the study of doping limits (r²SCAN, against HSE06's band edges) run on Ga2GeTe (space group No. 122) finished: n-type doping limit below the CBM = 0.29 eV, p-type dopability limit above the valence band edge = -0.15 eV, lower of the two doping limits, each measured into the gap from its band edge = -0.15 eV